{"formula": "amorphous Ge–Sb–Te–Se (31 at.% Ge, 23 at.% Sb, 21 at.% Te and 25 at.% Se)", "xc": "r²SCAN+rVV10", "remark": "a learned potential made the glass", "material density [g cm⁻³]": 5.394, "modulus of elasticity [GPa]": 28.625, "mean coordination": 2.963, "mean bond length ⟨d⟩ [Å]": 2.658, "formation energy [eV/atom]": -0.026}